Calculated properties

Compound, Symmetry, Method, Remark, Total spin moment per formula unit [μB]
Li₂Ba₂AgAsTe₂, "P6₃mc, no. 186", r2SCAN+rVV10, -, 0.00
Hf₂ZrVSe₈, "P3̄m1, no. 164", RPBE, another spin order may be lower, 1.09
U3O8, P-31m, BLYP+U+SOC, another spin order may be lower, 1.32
V₃FeO₆, "R3, no. 146", HSE03, -, 11.0
Ti₃NbFe₂, "P4/mmm, no. 123", r2SCAN, -, 0.37
CaAg2CrF7, Ima2, r2SCAN, another spin order may be lower, 3.00
palladium monohydride (PdH), "Pm3̄m, no. 221", r2SCAN, -, 0.00
trimanganese silicide (Mn₃Si), "Pm3̄n, no. 223", MS-PBEl, other calculations of this phase find no net moment, 2.14
Co₃Ni₂Ir₃, "C2/m, no. 12", r2SCAN, -, 9.29
YGaGe, "I4₁md, no. 109", r2SCAN+rVV10, -, 0.00
B20 AuBe, -, r2SCAN, -, 0.00
Li2SnS3, C2/m, r2SCAN+rVV10, -, 0.00
Nb₅W₃, "R3̄m, no. 166", r2SCAN, -, 0.00
Fe₂CoNi, "P4/mmm, no. 123", r2SCAN, -, 8.67
FeTe₂O₅Br, "P2₁/c, no. 14", PBE+D3, D3 may have made this false; in its own antiferromagnetic order, 0.00
CoAg, "P6₃/mmc, no. 194", LDA, another spin order may be lower, 1.59
MnCrGeO₆, "Pnc2, no. 30", r2SCAN+U, -, 0.00
zirconium(I) bromide (ZrBr), "P2₁/m, no. 11", PBE, -, 0.00
MgCd₃Cl₈, "R3̄m, no. 166", r2SCAN, -, 0.00
MnCoSb, "P4/nmm, no. 129", r2SCAN, -, 5.08
Ga₃RhO₆, "P2₁/c, no. 14", r2SCAN, -, 0.00
KMgCrO₄F, "Pna2₁, no. 33", r2SCAN, -, 0.00
HfVO₄, "P2₁, no. 4", LDA, doubtful; another spin order may be lower, 1.00
Ge₂ON₂, "Pbcn, no. 60", r2SCAN, -, 0.00
Al2Mo3N6, P63/mcm, r2SCAN, -, 0.00
Cu₅As, "Cmmm, no. 65", r2SCAN, -, 0.00
Au₂HgP₂, "Cmcm, no. 63", r2SCAN, -, 0.00
Mn6Al2GaSi3, Immm, LDA, another spin order may be lower, 11.00
MnPd₄Sb, "C2/m, no. 12", r2SCAN, -, 4.39
CaBiO2I, Cmcm, HSE06, -, 0.00
NbV2Pb6, C222, revTPSS, another spin order may be lower, 4.04
zinc selenogallate (ZnGa₂Se₄), "P4̄2m, no. 111", r2SCAN, -, 0.00